Simulation summary

With r2SCAN+D4, we obtain for H3PO2Cl (P1) a cell volume V of 197.3 Å³, a number of atoms in the cell of 14 and a volume per atom of 14.09 Å³.
Calculations on Mg2Zn3O5 (Imm2) with DFT-PBEsol yield a cell volume V of 236.9 Å³ and a number of formula units Z of 2.
With DFT-r2SCAN, we obtain for CaPt(CN)2 (Cmcm) a cell volume V (24 atoms) of 410.2 Å³.
Calculations on YBO2Se (Cmc2_1) with SevenNet-0 (machine-learned potential) yield a cell volume V of 400.3 Å³ and a number of formula units Z of 4.
With MACE-MPA-0 (machine-learned potential), we obtain for U2SbAsSe2 (P2_1/m) a cell volume V of 281.0 Å³ and a number of atoms in the cell of 12.
Calculations on Cs2AuTl2In4 (I4/mmm) with DFT-PBEsol yield a cell volume V (Z = 2) of 588.1 Å³ and a volume per atom of 32.67 Å³.
With DFT-r2SCAN, we obtain for RuGaCl6 (R-3) a cell volume V (hexagonal axes, 24 atoms) of 500.3 Å³.
With vdW-DF3-opt2, we obtain for PtTe (R-3m) a cell volume V (hexagonal axes) of 277.3 Å³ and a number of atoms in the cell of 12.
With MACE-MPA-0 (machine-learned potential), we obtain for V4NiPd2 (Cmmm) a cell volume V (14 atoms) of 192.8 Å³.
Calculations on CoCuSi4 (R-3m) with PET-OMAD-S (machine-learned potential) yield a cell volume V (hexagonal axes) of 240.2 Å³ and a number of atoms in the cell of 18.
Calculations on RbKO6 (C2/m) with HSE03 yield a cell volume V of 285.3 Å³ and a number of atoms in the cell of 16.
Calculations on MoWS2Se2 (P-6m2) with PBE+D3(BJ) yield a cell volume V (6 atoms) of 110.9 Å³.
With RPBE, we obtain for B4PN3 (P-43m) a cell volume V (Z = 1) of 59.65 Å³ and a volume per atom of 7.456 Å³.
Calculations on titanium diphosphide (TiP2) (I4/mcm) with DFT-r2SCAN yield a cell volume V (12 atoms) of 181.1 Å³.
With DFT-HSE06, we obtain for BeAs2 (C2/c) a cell volume V (48 atoms) of 898.9 Å³ and a volume per atom of 18.73 Å³.
With Stillinger-Weber (force field), we obtain for CdHgZn2Te4 (I-4) a cell volume V of 495.9 Å³, a number of formula units Z of 2 and a volume per atom of 31.00 Å³.
Calculations on BaSbCl (Cc) with PET-OMAD-S (machine-learned potential) yield a cell volume V (12 atoms) of 431.2 Å³ and a volume per atom of 35.93 Å³.
With PET-OMAD-S+D3(BJ) (machine-learned potential), we obtain for ScAl7N8 (Pm) a cell volume V of 171.2 Å³, a number of formula units Z of 1 and a volume per atom of 10.70 Å³.
With r2SCAN+U+rVV10, we obtain for Cu3FeGa2Rh2O9 (P-6m2) a cell volume V of 190.6 Å³ and a number of formula units Z of 1.
Calculations on La4S3Te3 (R3m) with optB86b-vdW yield a cell volume V (hexagonal axes) of 991.1 Å³ and a number of formula units Z of 3.
Calculations on SrFe2Si2 (I4/mmm) with DFT-r2SCAN yield a cell volume V of 172.8 Å³ and a number of formula units Z of 2.
With DFT-PBE, we obtain for Sr2CdInBi4 (I-4m2) a cell volume V (Z = 2) of 513.7 Å³.
With optB88-vdW, we obtain for SrMoSe4 (I41/amd) a cell volume V (Z = 4) of 780.5 Å³.
Calculations on TaSn2S6 (R-3) with r2SCAN+rVV10 yield a cell volume V (hexagonal axes, 27 atoms) of 612.3 Å³.
With rev-vdW-DF2, we obtain for GeGa4STe6 (P-3m1) a cell volume V of 311.6 Å³ and a number of formula units Z of 1.
Calculations on MgZn2WAs4 (I-42m) with r2SCAN+SOC yield a cell volume V of 380.3 Å³, a number of formula units Z of 2 and a volume per atom of 23.77 Å³.
Calculations on copper monochloride (CuCl) (F-43m) with B3LYP yield a cell volume V (8 atoms) of 170.6 Å³.
With r2SCAN+U, we obtain for CrVCl2F4 (C2/c) a cell volume V (32 atoms) of 618.2 Å³ and a volume per atom of 19.32 Å³.
With mBEEF, we obtain for LiGaSnS4 (I-4) a cell volume V of 335.6 Å³, a number of formula units Z of 2 and a volume per atom of 23.97 Å³.
Calculations on NaLiV2Cl6 (R3) with DFT-r2SCAN yield a cell volume V (hexagonal axes) of 632.4 Å³, a number of atoms in the cell of 30 and a volume per atom of 21.08 Å³.
Calculations on Ni(CN)Cl (Immm) with DFT-r2SCAN yield a cell volume V (Z = 4) of 281.4 Å³.
With PET-OMat-S (machine-learned potential), we obtain for InAlPAs (R3m) a cell volume V (hexagonal axes, 12 atoms) of 298.9 Å³ and a volume per atom of 24.91 Å³.